First-principles data

At the r2SCAN level, Zr<sub>2</sub>LuN<sub>3</sub> in P-3m1, No. 164 shows a mean density of states in a window of roughly ±0.2 eV centred on E<sub>F</sub> of 0.248 states/eV per atom, an isotropic shear modulus μ (Hill approximation) of 163.6 GPa, a Hill-averaged Young's modulus of 398.9 GPa, an elastic stiffness c11 of 444.3 GPa, an elastic stiffness c12 of 124.0 GPa and an elastic stiffness c13 of 138.5 GPa.
At the WC level, Mn<sub>3</sub>TaTi<sub>2</sub> in P4/mmm, No. 123 shows a mean density of states in a window of roughly ±0.2 eV centred on E<sub>F</sub> of 0.862 states/eV per atom.
According to r2SCAN+rVV10, V<sub>2</sub>HfS<sub>3</sub>Se<sub>3</sub> in P3m1, No. 156 has a mean density of states in a window of roughly ±0.2 eV centred on E<sub>F</sub> of 0.387 states/eV per atom, a spin polarization near the Fermi level of 81.49 % and a maximum local spin moment of 1.348 μ_B.
At the r2SCAN+D3(BJ) level, ordered WSe<sub>0.5</sub>Te<sub>1.5</sub> in Pm, No. 6 shows a mean density of states in a window of roughly ±0.2 eV centred on E<sub>F</sub> of 0.172 states/eV per atom.
According to PBEsol, InAl2N2P in P3m1 has a mean density of states in a window of roughly ±0.2 eV centred on E<sub>F</sub> of 0.083 states/eV per atom.
According to LDA, NiRh<sub>2</sub>YB in P4/mmm, No. 123 (under uniaxial strain of -1% in the [100] direction) has a mean density of states in a window of roughly ±0.2 eV centred on E<sub>F</sub> of 0.071 states/eV per atom.
According to HSE06, Al<sub>5</sub>Cu<sub>2</sub>NiIr<sub>2</sub> in Cm, No. 8 (-3% biaxial strain parallel to (010)) has a mean density of states in a window of roughly ±0.2 eV centred on E<sub>F</sub> of 0.308 states/eV per atom.
At the WC level, RhNb in P4/mmm, No. 123 shows a mean density of states in a window of roughly ±0.2 eV centred on E<sub>F</sub> of 0.810 states/eV per atom and a Fermi velocity averaged over the Fermi surface of 6.193 10⁵ m/s.
At the SOGGA11 level, CuAuPd in I4mm, No. 107 (remark: doubtful: it relaxed to a cell whose proportions differ from the given one's by over 8%) shows a mean density of states in a window of roughly ±0.2 eV centred on E<sub>F</sub> of 0.412 states/eV per atom and a Fermi velocity averaged over the Fermi surface of 7.207 10⁵ m/s.
At the PBEsol level, A15 triniobium germanide in Pm-3n, No. 223 (-0.5% biaxial strain parallel to (111)) (remark: doubtful: the cells may differ in a second way, such as a distortion that only some of them made, so their differences needn't come from the stated change) shows a mean density of states in a window of roughly ±0.2 eV centred on E<sub>F</sub> of 1.327 states/eV per atom, an elastic strain energy of -0.070 meV atom⁻¹ and a mean in-plane stress σ<sub>∥</sub> (positive = tensile) of -0.893 GPa.
According to rVV10, HfTaSe3Te in P3m1 has a mean density of states in a window of roughly ±0.2 eV centred on E<sub>F</sub> of 0.475 states/eV per atom, an isotropic shear modulus μ (Hill approximation) of 23.88 GPa, a Hill-averaged Young's modulus of 59.03 GPa, an elastic stiffness c11 of 107.3 GPa, an elastic stiffness c12 of 24.66 GPa and an elastic stiffness c13 of 13.09 GPa.
According to r2SCAN+rVV10, Co2InAg3Au4 in Amm2 (remark: not the ground state) has a mean density of states in a window of roughly ±0.2 eV centred on E<sub>F</sub> of 0.366 states/eV per atom, a spin polarization near the Fermi level of -19.98 % and a maximum local spin moment of 2.147 μ_B.